Computed values

Compound & Space group & Theory & Result \\
\hline
tetragonal CaGaSn2 & P4/mmm & DFT (r2SCAN) & field gradient Vzz (Ca) 0.16 ×10²¹ V/m²; field gradient's asymmetry (Ca) 0.00; quadrupole coupling size (Ca) 0.154 MHz; highest NQR line (Ca) 0.033 MHz; field gradient Vzz (Ga) 3.96 ×10²¹ V/m²; field gradient's asymmetry (Ga) 0.00 \\
Ti4TaN5 & I4/m & r²SCAN with the coupling to phonons & Sommerfeld coefficient γ in r2SCAN 18.05 mJ/(mol K²) \\